## Pb2LaSbO6 in R-3, #148
r2SCAN shifted to the HSE06 gap results
onset of direct absorption at 1 per μm: 4.00 eV
calculated onset above band gap: 0.00 eV
onset of direct absorption at 10 per μm: 4.40 eV
direct absorption at 589 nm: 0.00 per μm
efficiency of an ideal solar cell 0.5 μm thick by direct absorption: 0.0 %

## K2ZnCoF6 in P4/mmm, #123
r2SCAN+U shifted to the HSE06 gap results
onset of direct absorption at 1 per μm: 6.65 eV
calculated onset above band gap: 1.54 eV
onset of direct absorption at 10 per μm: 7.39 eV
direct absorption at 589 nm: 0.00 per μm
efficiency of an ideal solar cell 0.5 μm thick by direct absorption: 0.0 %

## PdC10N2H10I2 in C2/m
r2SCAN+rVV10 shifted to the HSE06 gap results
onset of direct absorption at 1 per μm: 2.98 eV
calculated onset above band gap: 0.13 eV
onset of direct absorption at 10 per μm: 3.05 eV
direct absorption at 589 nm: 0.00 per μm
efficiency of an ideal solar cell 0.5 μm thick by direct absorption: 4.5 %

## In3CrO6 in R-3, #148
r2SCAN+U shifted to the HSE06 gap results
onset of direct absorption at 1 per μm: 4.04 eV
calculated onset above band gap: 1.04 eV
onset of direct absorption at 10 per μm: 4.66 eV
direct absorption at 589 nm: 0.00 per μm
efficiency of an ideal solar cell 0.5 μm thick by direct absorption: 0.6 %

## mercury(II) hydroxide nitrate (Hg(NO3)(OH)) in P2_1/c, #14
r2SCAN+rVV10 shifted to the HSE06 gap results
onset of direct absorption at 1 per μm: 4.43 eV
calculated onset above band gap: 0.65 eV
onset of direct absorption at 10 per μm: 5.54 eV
direct absorption at 589 nm: 0.00 per μm
efficiency of an ideal solar cell 0.5 μm thick by direct absorption: 0.0 %

## RbLiDy2O4 in Cmcm, #63
r2SCAN shifted to the HSE06 gap results
remark: 4f levels left out
onset of direct absorption at 1 per μm: 5.58 eV
calculated onset above band gap: 0.49 eV
onset of direct absorption at 10 per μm: 6.00 eV
direct absorption at 589 nm: 0.00 per μm
efficiency of an ideal solar cell 0.5 μm thick by direct absorption: 0.0 %

## Na3Si3N5 in P-1, #2
r2SCAN shifted to the HSE06 gap results
onset of direct absorption at 1 per μm: 5.13 eV
calculated onset above band gap: 0.83 eV
onset of direct absorption at 10 per μm: 5.98 eV
direct absorption at 589 nm: 0.00 per μm
efficiency of an ideal solar cell 0.5 μm thick by direct absorption: 0.0 %

## CaCoTeO6 in Cc, #9
r2SCAN+U shifted to the HSE06 gap results
onset of direct absorption at 1 per μm: 2.98 eV
calculated onset above band gap: 0.05 eV
onset of direct absorption at 10 per μm: 3.43 eV
direct absorption at 589 nm: 0.00 per μm
efficiency of an ideal solar cell 0.5 μm thick by direct absorption: 4.7 %

## Fe-langasite Sr3Fe3NbSi2O14
r2SCAN+U shifted to the HSE06 gap results
onset of direct absorption at 1 per μm: 4.35 eV
calculated onset above band gap: 0.28 eV
onset of direct absorption at 10 per μm: 4.67 eV
direct absorption at 589 nm: 0.00 per μm
efficiency of an ideal solar cell 0.5 μm thick by direct absorption: 0.0 %

## C30H24Cl6N4O8Zn2 in P-1, #2
r2SCAN+rVV10 shifted to the HSE06 gap results
onset of direct absorption at 1 per μm: 2.90 eV
calculated onset above band gap: 0.02 eV
direct absorption at 589 nm: 0.00 per μm
efficiency of an ideal solar cell 0.5 μm thick by direct absorption: 2.5 %

## GaC3NH12 in R3m, #160
r2SCAN+rVV10 shifted to the HSE06 gap results
onset of direct absorption at 1 per μm: 6.97 eV
calculated onset above band gap: 0.10 eV
onset of direct absorption at 10 per μm: 6.97 eV
direct absorption at 589 nm: 0.00 per μm
efficiency of an ideal solar cell 0.5 μm thick by direct absorption: 0.0 %

## hexagonal gadolinium trichloride
r2SCAN shifted to the HSE06 gap results
onset of direct absorption at 1 per μm: 5.33 eV
calculated onset above band gap: 0.06 eV
onset of direct absorption at 10 per μm: 5.50 eV
direct absorption at 589 nm: 0.00 per μm
efficiency of an ideal solar cell 0.5 μm thick by direct absorption: 0.0 %

## NiV2F12 in P-1, #2
r2SCAN+U+rVV10 shifted to the HSE06 gap results
onset of direct absorption at 1 per μm: 3.40 eV
calculated onset above band gap: 0.09 eV
onset of direct absorption at 10 per μm: 3.55 eV
direct absorption at 589 nm: 0.00 per μm
efficiency of an ideal solar cell 0.5 μm thick by direct absorption: 1.7 %

## C34H30N4O2 in P-1
r2SCAN+rVV10 shifted to the HSE06 gap results
onset of direct absorption at 1 per μm: 4.48 eV
calculated onset above band gap: 0.05 eV
onset of direct absorption at 10 per μm: 4.83 eV
direct absorption at 589 nm: 0.00 per μm
efficiency of an ideal solar cell 0.5 μm thick by direct absorption: 0.0 %

## erbium pyrosilicate (Er2Si2O7) in C2/m, #12
r2SCAN shifted to the HSE06 gap results
remark: 4f levels left out
onset of direct absorption at 1 per μm: 7.33 eV
calculated onset above band gap: 0.74 eV
onset of direct absorption at 10 per μm: 7.92 eV
direct absorption at 589 nm: 0.00 per μm
efficiency of an ideal solar cell 0.5 μm thick by direct absorption: 0.0 %

## KMo2SbO8 in P-1, #2
r2SCAN shifted to the HSE06 gap results
onset of direct absorption at 1 per μm: 3.46 eV
calculated onset above band gap: 0.05 eV
onset of direct absorption at 10 per μm: 3.77 eV
direct absorption at 589 nm: 0.00 per μm
efficiency of an ideal solar cell 0.5 μm thick by direct absorption: 1.3 %

## AgInCl4 in P-42c, #112
r2SCAN+rVV10 shifted to the HSE06 gap results
onset of direct absorption at 1 per μm: 3.84 eV
calculated onset above band gap: 0.04 eV
onset of direct absorption at 10 per μm: 4.85 eV
direct absorption at 589 nm: 0.00 per μm
efficiency of an ideal solar cell 0.5 μm thick by direct absorption: 0.2 %

## C5H6N2NiO6 in P-1, #2
r2SCAN+U+rVV10 shifted to the HSE06 gap results
onset of direct absorption at 1 per μm: 5.11 eV
calculated onset above band gap: 0.52 eV
onset of direct absorption at 10 per μm: 5.34 eV
direct absorption at 589 nm: 0.00 per μm
efficiency of an ideal solar cell 0.5 μm thick by direct absorption: 0.0 %

## Ba3Al2ZrO8 in P-3m1, #164
r2SCAN shifted to the HSE06 gap results
onset of direct absorption at 1 per μm: 5.28 eV
calculated onset above band gap: 0.09 eV
onset of direct absorption at 10 per μm: 6.12 eV
direct absorption at 589 nm: 0.00 per μm
efficiency of an ideal solar cell 0.5 μm thick by direct absorption: 0.0 %

## Tl2CuCdF6 in I4/mmm, #139
r2SCAN shifted to the HSE06 gap results
onset of direct absorption at 1 per μm: 4.26 eV
calculated onset above band gap: 0.00 eV
onset of direct absorption at 10 per μm: 5.43 eV
direct absorption at 589 nm: 0.00 per μm
efficiency of an ideal solar cell 0.5 μm thick by direct absorption: 0.0 %

## monoclinic nickel tungsten oxide
r2SCAN+U shifted to the HSE06 gap results
onset of direct absorption at 1 per μm: 4.16 eV
calculated onset above band gap: 0.18 eV
onset of direct absorption at 10 per μm: 4.27 eV
direct absorption at 589 nm: 0.00 per μm
efficiency of an ideal solar cell 0.5 μm thick by direct absorption: 0.0 %

## Na2CuHgF6 in P2_1/c, #14
r2SCAN shifted to the HSE06 gap results
onset of direct absorption at 1 per μm: 4.22 eV
calculated onset above band gap: 0.07 eV
onset of direct absorption at 10 per μm: 5.67 eV
direct absorption at 589 nm: 0.00 per μm
efficiency of an ideal solar cell 0.5 μm thick by direct absorption: 0.0 %

## SrBiO2Br in Cmcm, #63
r2SCAN shifted to the HSE06 gap results
onset of direct absorption at 1 per μm: 4.78 eV
calculated onset above band gap: 0.52 eV
onset of direct absorption at 10 per μm: 5.09 eV
direct absorption at 589 nm: 0.00 per μm
efficiency of an ideal solar cell 0.5 μm thick by direct absorption: 0.0 %

## InAl3N4 in Cm
r2SCAN shifted to the HSE06 gap results
onset of direct absorption at 1 per μm: 3.62 eV
calculated onset above band gap: 0.12 eV
onset of direct absorption at 10 per μm: 4.61 eV
direct absorption at 589 nm: 0.00 per μm
efficiency of an ideal solar cell 0.5 μm thick by direct absorption: 0.9 %

## Cs3Sm(PO4)2 in P-3m1, #164
r2SCAN shifted to the HSE06 gap results
remark: 4f levels left out
onset of direct absorption at 1 per μm: 6.64 eV
calculated onset above band gap: 0.20 eV
onset of direct absorption at 10 per μm: 7.17 eV
direct absorption at 589 nm: 0.00 per μm
efficiency of an ideal solar cell 0.5 μm thick by direct absorption: 0.0 %

## Cs2In2(Te4O10)(TeO3)2 in P-1, #2
r2SCAN shifted to the HSE06 gap results
onset of direct absorption at 1 per μm: 4.44 eV
calculated onset above band gap: 0.08 eV
onset of direct absorption at 10 per μm: 4.91 eV
direct absorption at 589 nm: 0.00 per μm
efficiency of an ideal solar cell 0.5 μm thick by direct absorption: 0.0 %

## Rb2Cd(SeO3)2 in R-3m, #166
r2SCAN shifted to the HSE06 gap results
onset of direct absorption at 1 per μm: 5.79 eV
calculated onset above band gap: 0.35 eV
onset of direct absorption at 10 per μm: 5.86 eV
direct absorption at 589 nm: 0.00 per μm
efficiency of an ideal solar cell 0.5 μm thick by direct absorption: 0.0 %

## ordered Cs0.625Rb0.375Cl in R-3m, #166
r2SCAN+rVV10 shifted to the HSE06 gap results
onset of direct absorption at 1 per μm: 6.31 eV
calculated onset above band gap: 0.12 eV
onset of direct absorption at 10 per μm: 6.86 eV
direct absorption at 589 nm: 0.00 per μm
efficiency of an ideal solar cell 0.5 μm thick by direct absorption: 0.0 %

## BaLa2Cr2O7 in I4/mmm
r2SCAN+U shifted to the HSE06 gap results
onset of direct absorption at 1 per μm: 4.17 eV
calculated onset above band gap: 0.46 eV
onset of direct absorption at 10 per μm: 4.82 eV
direct absorption at 589 nm: 0.00 per μm
efficiency of an ideal solar cell 0.5 μm thick by direct absorption: 0.0 %

## KTl2VO4 in Pmn2_1, #31
r2SCAN+rVV10 shifted to the HSE06 gap results
onset of direct absorption at 1 per μm: 3.59 eV
calculated onset above band gap: 0.90 eV
onset of direct absorption at 10 per μm: 3.77 eV
direct absorption at 589 nm: 0.00 per μm
efficiency of an ideal solar cell 0.5 μm thick by direct absorption: 1.0 %

## SrBi2O4 in R-3m
r2SCAN+rVV10 shifted to the HSE06 gap results
onset of direct absorption at 1 per μm: 3.63 eV
calculated onset above band gap: 0.44 eV
onset of direct absorption at 10 per μm: 3.66 eV
direct absorption at 589 nm: 0.00 per μm
efficiency of an ideal solar cell 0.5 μm thick by direct absorption: 0.7 %

## alpha-quartz germanium(IV) oxide
r2SCAN shifted to the HSE06 gap results
onset of direct absorption at 1 per μm: 5.81 eV
calculated onset above band gap: 0.34 eV
onset of direct absorption at 10 per μm: 6.16 eV
direct absorption at 589 nm: 0.00 per μm
efficiency of an ideal solar cell 0.5 μm thick by direct absorption: 0.0 %